crystal, symmetry, system, method, result
AgCuGa2O4, P-6m2, under biaxial strain of -1.2% in the (0001) plane, HSE06, calculated smallest direct gap 3.109 eV; strain-induced change in total energy 3.339 meV per atom; average in-plane stress (σxx + σyy)/2 (tensile > 0) -3.963 GPa
YCd4O(BO3)3, Cm, -, PBE0, calculated electronic band gap 4.5 eV